Simulation summary

Y3Se4 (I4/mmm) | r²SCAN+rVV10 | distance to the convex hull 36 meV atom⁻¹ | E_coh 5.55 eV per atom | total DOS at the Fermi energy 0.25 per eV per atom | γ_band 4.06 mJ/(mol K²) | density ρ 5.24 g/cm3
Au3Ni2Ti3 (P-62m, No. 189) | PBEsol+DMFT | electronic specific heat coefficient Cel/T 19.040 mJ/(mol K²)
Ni3Sb (P63/mmc, No. 194) | PBEsol+DMFT | electronic specific heat coefficient Cel/T 12.504 mJ/(mol K²)
Al4PdRhSc2 (Amm2, No. 38) | DFT (r2SCAN) | distance to the convex hull 36 meV atom⁻¹ | E_coh 4.83 eV per atom | total DOS at the Fermi energy 0.57 per eV per atom | γ_band 10.64 mJ/(mol K²) | density ρ 4.93 g/cm3
Tm4Ba3O9 (R32, No. 155) | DFT (r2SCAN) | heat capacity Cv at 50 K 96 J/(mol K) | heat capacity Cv at 100 K 194 J/(mol K) | heat capacity Cv at 200 K 296 J/(mol K) | heat capacity Cv at 298 K 341 J/(mol K) | heat capacity Cv at 600 K 382 J/(mol K) | heat capacity Cv at 1000 K 392 J/(mol K)
Ti5NbSb2 (P-4m2) | DFT (r2SCAN) | distance to the convex hull 0.0 meV atom⁻¹ | E_coh 4.80 eV per atom | total DOS at the Fermi energy 0.63 per eV per atom | γ_band 11.84 mJ/(mol K²) | density ρ 6.66 g/cm3 | formation energy per atom including spin-orbit coupling -0.428 eV per atom
InNi2Zr2 (P4/mbm, No. 127) | DFT (r2SCAN) | distance to the convex hull 0.0 meV atom⁻¹ | E_coh 5.16 eV per atom | total DOS at the Fermi energy 0.56 per eV per atom | γ_band 6.60 mJ/(mol K²) | density ρ 8.04 g/cm3
CuSr2F8 (C2/m, No. 12), on the lattice of Ca2CuF8 | PBEsol+DMFT | electronic specific heat coefficient Cel/T 38.19 mJ/(mol K²)
Zr6CoRh5 (Immm) | DFT (r2SCAN) | distance to the convex hull 63 meV atom⁻¹ | E_coh 6.22 eV per atom | total DOS at the Fermi energy 0.80 per eV per atom | γ_band 22.7 mJ/(mol K²) | density ρ 8.84 g/cm3
Y5UN6 (C2/m) | DFT (r2SCAN) | distance to the convex hull 0.0 meV atom⁻¹ | E_coh 6.48 eV per atom | total DOS at the Fermi energy 0.33 per eV per atom | γ_band 9.4 mJ/(mol K²) | density ρ 7.30 g/cm3 | formation energy per atom including spin-orbit coupling -1.922 eV per atom
amorphous C48Si24H17N11 at 2.018 g/cm³ | r²SCAN+rVV10 (remark: a learned potential made the glass) | phonon contribution to the entropy at 300 K 1.107 k_B per atom | zero-point energy per atom 151 meV atom⁻¹
rhombohedral chromium(III) selenide (Cr2Se3) | DFT (r2SCAN) | distance to the convex hull 0.0 meV atom⁻¹ | E_coh 3.75 eV per atom | total DOS at the Fermi energy 0.03 per eV per atom | γ_band 0.35 mJ/(mol K²) | density ρ 5.53 g/cm3; vs measured: Cr2Se3 (M (monoclinic, I2/m), C2/m): density = 5.84 g/cm³ (X-ray density); Cr2Se3 (phase not stated): cohesive energy = 3.47 eV per atom (heats of formation)